When PbMg₁₁Zn₂₄O₃₆ (Fmm2) is calculated with r2SCANh, the total spin moment is 0.00 μB per formula unit.
We ran r2SCAN meta-GGA on CaYRh₄Ge₄ (P4/mmm) and found that its magnetic moment is 0.00 μB/formula unit.
When Li₃CrMo₂O₆ (C2/m) is calculated with PBEsol+SOC (remark: not the ground state), the total magnetic moment per formula unit is 1.80 μ_B.
We ran N12 on Fe₇Co₅PdNi (P4mm) (remark: another spin order may be lower) and found that its net magnetic moment is 27.55 μB/formula unit.
When Sr₂NbVO₆ (I4/m) is calculated with r2SCAN+U, the magnetic moment per formula unit is 0.00 μB.
When NiH (Fm-3m) is calculated with r2SCAN meta-GGA, the net moment per formula unit is 0.00 μB.
We ran r2SCAN+rVV10 on NaLiMnI₃Br (P1) (remark: another spin order may be lower) and found that its total magnetic moment is 5.00 μB/formula unit.
We ran r2SCAN meta-GGA on CsSrBiO₃ (P3) and found that its net moment per formula unit is 0.00 μB.
We ran SCAN+rVV10 on LaMn₂Al₂C (P4/mmm) (remark: other calculations of this phase find no net moment) and found that its total magnetic moment is 5.15 μB/formula unit.
We ran r2SCAN+U on double perovskite Ba₂MnReO₆ and found that its total spin moment is 4.0 μB per formula unit.
When Ba₃Ce₄O₉ (R3) is calculated with PBEsol+SOC, the magnetic moment per formula unit is 3.82 μB.
When LaPd₂Ga₃ (P6/mmm) is calculated with DFT (PBEsol), the net moment is 0.00 μB/formula unit.
We ran r2SCAN meta-GGA on CaCu5-type ThNi₅ and found that its total magnetic moment is 1.35 μB/formula unit.
We ran PBE+D3 on W5Si3-type Cr₅Si₃ and found that its net moment is 0.00 μB/formula unit.
We ran DFT (PBEsol) on VO₂ (P1̄) (remark: other calculations of this phase find no net moment) and found that its total spin moment is 1.00 μB/formula unit.
We ran r2SCAN meta-GGA on CsSbP₂S₆ (P2₁) and found that its magnetic moment is 0.00 μB/formula unit.